Li₂MgSiS₄ (P1)
functional: PBEsol
median of the optical transition energies: 6.570 eV
energy relative to the I4̄2m ordering: 92.04 meV/atom